formula, space group, case, method, remark, trap level E_t − E_v (2-/0) [eV], trap depth E_c − E_t (2-/0) [eV]
α-quartz SiO2, P3221, N on O's site next to interstitial Li, hybrid DFT (HSE06), the host may rearrange around N_O–Li_i(-2); some electrons of N_O–Li_i(-2) may be the host's own, 7.60, 0.18